DFT results

Th5Pr3As8 (R-3m), chlorine interstitial defect; r2SCAN+rVV10 (remark: 4f moments left out); volume that one added Cl atom takes up: 23.5 Å³; change of the cell's net moment with one Cl atom added: 0.00 μB